DFT results

DFT (r2SCAN) gives MgPt7Sn2P2 in I4/mmm, no. 139 a volume of the conventional unit cell of 439.2 Å³, a number of atoms in the cell of 24 and a volume per atom of 18.30 Å³.
DFT (r2SCAN) predicts that MgAu5Sb in P4/mmm, no. 123 has a volume of the conventional unit cell of 137.4 Å³ and a number of formula units Z of 1.
DFT (r2SCAN) gives dithallium telluride in P-3m1, no. 164 a volume of the conventional unit cell (3 atoms) of 109.1 Å³.
DFT (r2SCAN) predicts that ScIn2N3 in I4/mmm, no. 139 has a volume of the conventional unit cell (12 atoms) of 146.8 Å³.
DFT (PBE) predicts that Tm2Fe3RuGe4 in P-4m2 has a volume of the conventional unit cell (Z = 1) of 163.5 Å³.
MACE-MPA-0+D3(BJ) (machine-learned potential) predicts that Sr2AgAuO4 in C2/m, no. 12 has a volume of the conventional unit cell (16 atoms) of 250.6 Å³ and a volume per atom of 15.66 Å³.
DFT (r2SCAN) gives TaNb in Cmmm, no. 65 a volume of the conventional unit cell (4 atoms) of 72.24 Å³.
PET-OMAD-S (machine-learned potential) predicts that HfZr4Al in Amm2, no. 38 has a volume of the conventional unit cell (12 atoms) of 253.5 Å³.